Calculated properties

We ran PBEsol+DMFT on RhPt3 [Pmmm, #47] and found that its largest long-lived d-shell local moment in the paramagnetic state is 0.258 Bohr magnetons, its largest instantaneous d-electron local moment is 1.310 Bohr magnetons and its quasiparticle mass renormalization is 1.108.

When HfTi2Cr3Ge3 [Amm2, #38] is calculated with DFT-PBEsol, the average volume per atom is 14.6 Å^3/atom.

When AgTeSe3 [C2/m, #12] is calculated with r2SCAN+rVV10, the elastic modulus c46 is 5.3 GPa.

We ran DD-r2SCANH with spin-orbit coupling on LiGaTi2O6 [Cm, #8] and found that its calculated energy band gap is 4.72 eV.

We ran DFT-PBEsol on CaPbTe2 [P4/mmm] (on the lattice of CaSnTe2) and found that its electron effective mass is 0.12 m_0.

When FeTiTe [F-43m] (at 600 K) is calculated with DFT-r2SCAN, the 50% thermal conductivity accumulation frequency at 100 nm grain size is 111 cm-1 and the 90% thermal conductivity accumulation frequency at 100 nm grain size is 254 cm-1.

We ran r2SCAN+U on cobalt ultraphosphate [P21/c, #14] and found that its ⟨μ_spin(Co)⟩ including induced moments is 3 Bohr magnetons.

We ran MACE-MPA-0 (machine-learned potential) on C3Si5 [R3m, #160] (remark: without LO-TO splitting) and found that its highest-frequency Γ mode without LO–TO splitting is 776 cm-1.

When Y5Zn2Sn [I4/mcm, #140] is calculated with DFT-r2SCAN, the nearest-neighbour Y–Zn distance is 3.01 Å and the nearest-neighbour Y–Sn distance is 3.26 Å.

We ran DFT-r2SCAN on ZrNb2Al4 [I4/mmm, #139] and found that its elastic modulus c11 is 244 GPa, its elastic modulus c12 is 97.6 GPa, its elastic modulus c13 is 77.2 GPa, its elastic modulus c33 is 238 GPa, its elastic modulus c44 is 94.3 GPa and its elastic modulus c66 is 133 GPa.

When BaCaV2O7 [Pnma, #62] is calculated with DFT-r2SCAN, the maximum phonon frequency is 1001 cm-1, the highest LO phonon frequency at Γ is 1001 cm-1, the ⟨ωph⟩ is 371 cm-1, the ΘD from the first moment of the phonon DOS is 711 K, the largest phonon DOS gap is 154 cm-1 and the vibrational zero-point energy is 68.9 meV per atom.

We ran DFT-HSE06 on Na2AgAuTe2 [P-6m2, #187] and found that its C33 is 23.84 GPa, its C44 is 5.95 GPa, its ν_VRH is 0.338, its polycrystalline longitudinal sound velocity is 2.721 km/s, its transverse sound velocity vt of the polycrystalline aggregate is 1.347 km/s and its Debye temperature (elastic) is 150.1 K.

We ran TM on the strontium metatantalate (10-11) surface [P-31m, #162] (10.4 Å thick film) (remark: doubtful: it includes the strain energy of another functional's geometry) and found that its γ_surf is 0.78 J m⁻².

When the MgRh2Si (331) surface [Fm-3m, #225] is calculated with DFT-r2SCAN, the γ_surf is 1.64 J m⁻².

When MnScInBr6 [P312] is calculated with r2SCAN+U+rVV10, the energy offset ΔE to the next same-spin valence band is 0.54 eV.

When Ba3Mg2Zn4 [C2/m, #12] is calculated with DFT-r2SCAN, the Ba 5d partial density of states at the Fermi level per eV per Ba atom is 1.04 and the Zn 3d partial density of states at the Fermi level per eV per Zn atom is 0.004.

When LaCu2Ge2 [I4/mmm, #139] is calculated with DFT-r2SCAN, the plasma frequency ωp is 4.99 eV, the Fermi velocity vF (rms) is 7.72 ×10⁵ m/s, the interconnect figure of merit ρλ is 15.6 ×10⁻¹⁶ Ω m², the minimum unscreened plasma frequency is 4.90 eV, the maximum plasma frequency is 5.17 eV and the product of resistivity and electron mean free path along the most favourable axis is 13.4 ×10⁻¹⁶ Ω m².

When ordered Ga0.8Al0.2As [I-4, #82] is calculated with PET-OMAD-S (machine-learned potential), the lowest optical-branch frequency at the BZ center (negative for an imaginary mode) is 83.07 cm-1, the average κL at 300 K is 23.77 W/(m K), the κL (⊥ c, 300 K) is 24.13 W/(m K), the lattice contribution to the c-axis thermal conductivity at 300 K is 23.05 W/(m K) and the isotropic average of the lattice thermal conductivity tensor at 300 K in the absence of isotopic disorder is 24.03 W/(m K).

We ran r2SCAN+U on K4Ni3F10 [I4/mmm, #139] and found that its mass density is 3.70 g/cc and its ΔE vs. competing phases is 0 meV per atom.

We ran r2SCAN+rVV10 on C9H8S3 [P212121, #19] and found that its calculated energy band gap is 2.54 eV.

We ran DFT-r2SCAN on a-Ni50Pd50 (remark: a learned potential made the glass; some cells are partly ordered; this method failed its lab check) and found that its thermal conductivity (electron + phonon) at 100 K is 4.54 W/(m K), its thermal conductivity (electron + phonon) at 150 K is 6.62 W/(m K), its thermal conductivity (electron + phonon) at 200 K is 8.65 W/(m K), its thermal conductivity (electron + phonon) at 250 K is 10.7 W/(m K), its thermal conductivity (electron + phonon) at 400 K is 16.7 W/(m K) and its thermal conductivity (electron + phonon) at 500 K is 20.6 W/(m K).

We ran DFT-r2SCAN on a-Nb40Ni60 (remark: a learned potential made the glass) and found that its isochoric specific heat capacity from harmonic phonons at 500 K is 0.336 kJ/(kg K) and its isochoric specific heat capacity from harmonic phonons at 600 K is 0.339 kJ/(kg K).

We ran r2SCAN+rVV10 on the TiCoGe (100) surface [Pnma, #62] (6.1 Å thick film) and found that its γ_surf is 2.57 J m⁻².

We ran SG4 on Sn4O2F2IBr [Cmm2, #35] and found that its directionally averaged hole effective mass (harmonic mean) is 1.232 m_0.

We ran DFT-r2SCAN on C14H24N2NiO15P4 [C2/c, #15] (at 1.5 GPa) and found that its largest single-site spin moment (m_max) is 1.681 Bohr magnetons.

When Mo2AuSe4 [Fd-3m, #227] is calculated with DFT (LDA) (remark: not the ground state), the mean density of states in a window of roughly ±0.4 eV centred on EF is 1.063 states/eV per atom, the spin polarization near EF is 11.14 % and the largest single-site spin moment (m_max) is 0.407 Bohr magnetons.

We ran DFT-r2SCAN on Nd2Ti2O5S2 [I4/mmm] and found that its energy separation ΔE to the next valence band is 0.00 eV.

When Sr2GaSnS5 [Cmc21, #36] is calculated with DFT-r2SCAN, the E_form is -1.44 eV/atom.

When SrMgCu10 [Pmmm, #47] is calculated with DFT-r2SCAN, the Bader volume averaged over Sr sites is 17.2 Å³, the Bader volume averaged over Mg sites is 6.7 Å³ and the Bader volume averaged over Cu sites is 15.1 Å³.

When alpha-LiGaO2 [R-3m] is calculated with AFQMC, the atomisation energy per atom is 4.768 eV/atom.

We ran DFT-r2SCAN on Co4CuGa11 [P2/m] and found that its Co 3d orbital occupancy per atom is 8.0, its DOS-weighted average of E − EF over occupied Co 3d states is -2.31 eV, its Cu 3d orbital occupancy per atom is 9.7, its DOS-weighted average of E − EF over occupied Cu 3d states is -3.18 eV, its Ga 4s orbital occupancy per atom is 1.1 and its DOS-weighted average of E − EF over occupied Ga 4s states is -6.69 eV.

When interstitial Li in α-Ga2O3 [R-3c] is calculated with DFT-HSE06, the (0/+) charge transition level above the VBM is 4.60 eV and the (0/+) charge transition level below the CBM is 0.02 eV.